Crystal & Space group & Functional & Result \\
\hline
B5 H2 K1 O9 & P2$_{1}$/c, No. 14 & DFT (r2SCAN) & unit cell volume 745.3 Å³; number of formula units Z 4 \\
Hf1 O6 Sn1 Sr2 & I4/m, No. 87 & SevenNet-l3i5+D3(BJ) (machine-learned potential) & unit cell volume 272.0 Å³; number of formula units Z 2 \\
Si2 W1 & P6/mmm, No. 191 & WC & unit cell volume 41.67 Å³; number of formula units Z 1; volume per atom 13.89 Å³ \\
Al2 La1 O6 Y1 & P4/mmm, No. 123 & DFT (PBE) & unit cell volume (Z = 1) 107.1 Å³ \\
Br1 Cu2 N2 P1 & P-6m2, No. 187 & DFT (PBEsol) & unit cell volume (6 atoms) 70.58 Å³; volume per atom 11.76 Å³ \\
B19 VPt & Pmma, No. 51 & MEAM (force field) & unit cell volume (4 atoms) 56.16 Å³ \\
Al2 O1 Si1 & I-42d, No. 122 & DFT (r2SCAN) & unit cell volume 247.7 Å³; number of formula units Z 4; volume per atom 15.48 Å³ \\
Cu3 Pt2 & R-3m, No. 166 & DFT (PBEsol) & unit cell volume (hexagonal axes, Z = 3) 196.5 Å³; volume per atom 13.10 Å³ \\
BaSrAu3Pb4As & Pmm2 & hybrid DFT (HSE06) & unit cell volume 286.6 Å³; number of formula units Z 1 \\
Cr1 Ga1 Ni1 O4 & P4$_{1}$22, No. 91 & r2SCAN+U & unit cell volume (Z = 4) 283.1 Å³ \\
Br2 K3 Te1 & P-62m, No. 189 & DFT (PBE) & unit cell volume (Z = 2) 488.3 Å³ \\
Au1 Ga1 Mg1 Y1 & F-43m, No. 216 & DFT (r2SCAN) & unit cell volume 325.5 Å³; number of atoms in the cell 16 \\
Br6 Mg1 V1 & R-3, No. 148 & DFT (r2SCAN) & unit cell volume (hexagonal axes, 24 atoms) 633.7 Å³ \\
Ti3GeO8 & Pmmm & BEEF-vdW & unit cell volume 126.6 Å³; number of formula units Z 1 \\
Mg3Y2Sc & P4/mmm & DFT (LDA) & unit cell volume 145.2 Å³; number of formula units Z 1 \\
La2LuScO6 & P-6m2 & r2SCAN+D3(BJ)-ATM & unit cell volume 155.2 Å³; number of formula units Z 1; volume per atom 15.52 Å³ \\
Cl1 Cs2 P1 Rb2 & R-3m, No. 166 & PBE+D3(BJ) & unit cell volume (hexagonal axes, 18 atoms) 817.5 Å³ \\
Ba1 La1 Pd4 Si4 & P4/mmm, No. 123 & DFT (r2SCAN) & unit cell volume (10 atoms) 197.1 Å³ \\
Mo1 O8 W1 Zr1 & Cm, No. 8 & PET-OMat-S (machine-learned potential) & unit cell volume 391.2 Å³; number of atoms in the cell 22 \\
O5 Ti1 V2 & C2/c, No. 15 & r2SCAN+U & unit cell volume (Z = 4) 336.3 Å³ \\
S6 Sb3 Sc1 & R-3, No. 148 & r2SCAN+rVV10 & unit cell volume (hexagonal axes, 60 atoms) 1544 Å³ \\
Co2 Y2 Zr1 & Immm, No. 71 & DFT (r2SCAN) & unit cell volume 207.0 Å³; number of formula units Z 2 \\
S8 V4 Zn1 & F-43m, No. 216 & DFT (r2SCAN) & unit cell volume (Z = 4) 930.8 Å³ \\
As1 Ga2 Sb1 & Pmm2, No. 25 & DFT (PBE) & unit cell volume 322.7 Å³; number of formula units Z 3 \\
hexagonal CrH & P6$_{3}$/mmc, No. 194 & optB88-vdW & unit cell volume (Z = 2) 26.84 Å³ \\
ordered CsK$_{0.5}$Rb$_{0.5}$As$_{3}$ & Fmm2, No. 42 & DFT (r2SCAN) & unit cell volume (40 atoms) 1500 Å³; volume per atom 37.49 Å³ \\
AgCrVO4 & P-1 & r2SCAN+U & unit cell volume 186.3 Å³; number of formula units Z 2; volume per atom 13.31 Å³ \\
Ba1 La1 O4 Sb1 & I4mm, No. 107 & DFT (r2SCAN) & unit cell volume 257.2 Å³; number of formula units Z 2 \\
In3 Ti3 Zr1 & P6$_{3}$/m, No. 176 & DFT (r2SCAN) & unit cell volume 279.9 Å³; number of atoms in the cell 14 \\
Mg5S4Se & I4/mmm & SG4 & unit cell volume 355.8 Å³; number of formula units Z 2 \\
AlB2-type NbB$_{2}$ & - & r2SCAN+D3(BJ)+SOC & unit cell volume (3 atoms) 27.35 Å³; volume per atom 9.116 Å³ \\
Cs2 H4 In1 K1 & Cm, No. 8 & DFT (PBEsol) & unit cell volume (16 atoms) 402.7 Å³ \\